First-principles data

AgCu<sub>7</sub> [Fm-3m]; r²SCAN; distance to the convex hull: 71 meV atom⁻¹; cohesive energy of the solid: 3.70 eV atom⁻¹; density of states at the Fermi level: 0.28 per eV per atom; Sommerfeld parameter γ from the bare DOS at E<sub>F</sub>: 5.20 mJ/(mol K²); mass per unit volume: 9.38 g cm⁻³
HfCo6P4 [P-6m2]; r²SCAN; distance to the convex hull: 41 meV atom⁻¹; cohesive energy of the solid: 5.04 eV atom⁻¹; density of states at the Fermi level: 0.29 per eV per atom; Sommerfeld parameter γ from the bare DOS at E<sub>F</sub>: 7.6 mJ/(mol K²); mass per unit volume: 8.73 g cm⁻³; formation energy with SOC: -0.650 eV atom⁻¹
Zn<sub>9</sub>AuRh<sub>2</sub> [P4/mmm]; r²SCAN; distance to the convex hull: 24 meV atom⁻¹; cohesive energy of the solid: 2.59 eV atom⁻¹; density of states at the Fermi level: 0.28 per eV per atom; Sommerfeld parameter γ from the bare DOS at E<sub>F</sub>: 7.9 mJ/(mol K²); mass per unit volume: 9.86 g cm⁻³; formation energy with SOC: -0.295 eV atom⁻¹
PtIrRuV [Pmmm]; r²SCAN; distance to the convex hull: 13 meV atom⁻¹; cohesive energy of the solid: 6.38 eV atom⁻¹; density of states at the Fermi level: 0.43 per eV per atom; Sommerfeld parameter γ from the bare DOS at E<sub>F</sub>: 4.08 mJ/(mol K²); mass per unit volume: 16.14 g cm⁻³; formation energy with SOC: -0.439 eV atom⁻¹
Ce2SBr2 [R-3m]; r2SCAN+rVV10; distance to the convex hull: 0.0 meV atom⁻¹; cohesive energy of the solid: 5.10 eV atom⁻¹; density of states at the Fermi level: 0.54 per eV per atom; Sommerfeld parameter γ from the bare DOS at E<sub>F</sub>: 6.35 mJ/(mol K²); mass per unit volume: 5.36 g cm⁻³
rock-salt LuTe [Fm-3m]; r2SCAN+rVV10; distance to the convex hull: 68 meV atom⁻¹; cohesive energy of the solid: 4.81 eV atom⁻¹; density of states at the Fermi level: 0.53 per eV per atom; Sommerfeld parameter γ from the bare DOS at E<sub>F</sub>: 2.48 mJ/(mol K²); mass per unit volume: 9.35 g cm⁻³; formation energy with SOC: -1.248 eV atom⁻¹
Ti5WAl4 [P4/mmm]; r²SCAN; distance to the convex hull: 67 meV atom⁻¹; cohesive energy of the solid: 4.89 eV atom⁻¹; density of states at the Fermi level: 0.52 per eV per atom; Sommerfeld parameter γ from the bare DOS at E<sub>F</sub>: 12.3 mJ/(mol K²); mass per unit volume: 5.48 g cm⁻³; formation energy with SOC: -0.312 eV atom⁻¹
InPd [C2/m]; r²SCAN; distance to the convex hull: 3 meV atom⁻¹; cohesive energy of the solid: 3.82 eV atom⁻¹; density of states at the Fermi level: 0.34 per eV per atom; Sommerfeld parameter γ from the bare DOS at E<sub>F</sub>: 1.62 mJ/(mol K²); mass per unit volume: 9.84 g cm⁻³
Al<sub>2</sub>Zn<sub>7</sub>Sr<sub>3</sub> [R-3m]; r²SCAN; distance to the convex hull: 83 meV atom⁻¹; cohesive energy of the solid: 2.11 eV atom⁻¹; density of states at the Fermi level: 0.39 per eV per atom; Sommerfeld parameter γ from the bare DOS at E<sub>F</sub>: 11.0 mJ/(mol K²); mass per unit volume: 5.23 g cm⁻³
Mn<sub>4</sub>MoSc [F-43m]; r²SCAN; distance to the convex hull: 118 meV atom⁻¹; cohesive energy of the solid: 3.72 eV atom⁻¹; density of states at the Fermi level: 0.95 per eV per atom; Sommerfeld parameter γ from the bare DOS at E<sub>F</sub>: 13.44 mJ/(mol K²); mass per unit volume: 6.63 g cm⁻³
hexagonal Ge6 Ho1 Mn6 [P6/mmm]; r²SCAN; distance to the convex hull: 23 meV atom⁻¹; density of states at the Fermi level: 0.25 per eV per atom; Sommerfeld parameter γ from the bare DOS at E<sub>F</sub>: 7.5 mJ/(mol K²); mass per unit volume: 8.20 g cm⁻³; total mag. moment w/o 4f contribution: 0.00 μB per formula unit
HfUS<sub>4</sub> [Imma]; r2SCAN+rVV10; distance to the convex hull: 72 meV atom⁻¹; cohesive energy of the solid: 5.90 eV atom⁻¹; density of states at the Fermi level: 0.20 per eV per atom; Sommerfeld parameter γ from the bare DOS at E<sub>F</sub>: 2.76 mJ/(mol K²); mass per unit volume: 5.77 g cm⁻³; formation energy with SOC: -1.731 eV atom⁻¹
TaZr<sub>3</sub>Ca<sub>4</sub>N<sub>8</sub> [R-3m]; r²SCAN; distance to the convex hull: 0.0 meV atom⁻¹; cohesive energy of the solid: 6.17 eV atom⁻¹; density of states at the Fermi level: 0.13 per eV per atom; Sommerfeld parameter γ from the bare DOS at E<sub>F</sub>: 5.0 mJ/(mol K²); mass per unit volume: 5.85 g cm⁻³; formation energy with SOC: -1.695 eV atom⁻¹
Y<sub>4</sub>Te<sub>3</sub> [I-43d]; r2SCAN+rVV10; distance to the convex hull: 83 meV atom⁻¹; cohesive energy of the solid: 4.84 eV atom⁻¹; density of states at the Fermi level: 0.26 per eV per atom; Sommerfeld parameter γ from the bare DOS at E<sub>F</sub>: 4.27 mJ/(mol K²); mass per unit volume: 6.53 g cm⁻³; formation energy with SOC: -1.274 eV atom⁻¹
Fe<sub>4</sub>TaTi [F-43m]; r²SCAN; distance to the convex hull: 7 meV atom⁻¹; cohesive energy of the solid: 5.36 eV atom⁻¹; density of states at the Fermi level: 0.66 per eV per atom; Sommerfeld parameter γ from the bare DOS at E<sub>F</sub>: 9.30 mJ/(mol K²); mass per unit volume: 9.43 g cm⁻³; formation energy with SOC: -0.146 eV atom⁻¹
Ga<sub>6</sub>Mn<sub>5</sub> [C2/m]; r²SCAN; distance to the convex hull: 40 meV atom⁻¹; cohesive energy of the solid: 3.20 eV atom⁻¹; density of states at the Fermi level: 0.47 per eV per atom; Sommerfeld parameter γ from the bare DOS at E<sub>F</sub>: 12.3 mJ/(mol K²); mass per unit volume: 6.96 g cm⁻³
Pa<sub>2</sub>BaF<sub>11</sub> [Ibam]; r²SCAN; distance to the convex hull: 24 meV atom⁻¹; cohesive energy of the solid: 5.88 eV atom⁻¹; density of states at the Fermi level: 0.56 per eV per atom; Sommerfeld parameter γ from the bare DOS at E<sub>F</sub>: 18.5 mJ/(mol K²); mass per unit volume: 4.75 g cm⁻³; formation energy with SOC: -4.150 eV atom⁻¹
Li3Cr2UTe6 [C2/m]; r2SCAN+rVV10; distance to the convex hull: 32 meV atom⁻¹; cohesive energy of the solid: 3.63 eV atom⁻¹; density of states at the Fermi level: 0.09 per eV per atom; Sommerfeld parameter γ from the bare DOS at E<sub>F</sub>: 2.4 mJ/(mol K²); mass per unit volume: 6.18 g cm⁻³; formation energy with SOC: -0.833 eV atom⁻¹
Pt<sub>4</sub>NiBa<sub>2</sub>Sb<sub>3</sub> [P-4m2]; r²SCAN; distance to the convex hull: 60 meV atom⁻¹; cohesive energy of the solid: 4.65 eV atom⁻¹; density of states at the Fermi level: 0.46 per eV per atom; Sommerfeld parameter γ from the bare DOS at E<sub>F</sub>: 10.9 mJ/(mol K²); mass per unit volume: 10.63 g cm⁻³; formation energy with SOC: -0.717 eV atom⁻¹
tetragonal Ir1 O6 Sr2 Zr1 [I4/m]; r²SCAN; distance to the convex hull: 0.0 meV atom⁻¹; cohesive energy of the solid: 6.07 eV atom⁻¹; density of states at the Fermi level: 0.33 per eV per atom; Sommerfeld parameter γ from the bare DOS at E<sub>F</sub>: 7.8 mJ/(mol K²); mass per unit volume: 7.06 g cm⁻³; formation energy with SOC: -2.739 eV atom⁻¹
AlGaLa<sub>6</sub> [I4/mmm]; r²SCAN; distance to the convex hull: 56 meV atom⁻¹; cohesive energy of the solid: 4.02 eV atom⁻¹; density of states at the Fermi level: 0.94 per eV per atom; Sommerfeld parameter γ from the bare DOS at E<sub>F</sub>: 17.76 mJ/(mol K²); mass per unit volume: 5.84 g cm⁻³
Sc<sub>2</sub>Si [P4/nmm]; r²SCAN; distance to the convex hull: 67 meV atom⁻¹; cohesive energy of the solid: 4.89 eV atom⁻¹; density of states at the Fermi level: 0.65 per eV per atom; Sommerfeld parameter γ from the bare DOS at E<sub>F</sub>: 4.62 mJ/(mol K²); mass per unit volume: 3.22 g cm⁻³
tetragonal Au2 Ba1 Sn1 Zn1 [I4̄m2]; r²SCAN; distance to the convex hull: 44 meV atom⁻¹; cohesive energy of the solid: 3.29 eV atom⁻¹; density of states at the Fermi level: 0.42 per eV per atom; Sommerfeld parameter γ from the bare DOS at E<sub>F</sub>: 4.95 mJ/(mol K²); mass per unit volume: 9.63 g cm⁻³; formation energy with SOC: -0.582 eV atom⁻¹
Ni<sub>2</sub>NaK<sub>3</sub>Cl<sub>9</sub> [P-3m1]; r2SCAN+U; distance to the convex hull: 79 meV atom⁻¹; density of states at the Fermi level: 0.23 per eV per atom; Sommerfeld parameter γ from the bare DOS at E<sub>F</sub>: 8.0 mJ/(mol K²); mass per unit volume: 2.65 g cm⁻³